Computed values

Within r2SCAN+rVV10, BeS(100) covered by TiN(100) (remark: this method failed a lab check: work of separation) is found to have a work of separation of 1.39 J/m².

Cu3Au-type Mg3In was studied in DFT-r2SCAN, where its states at the Fermi level equals 0.37 per eV per atom.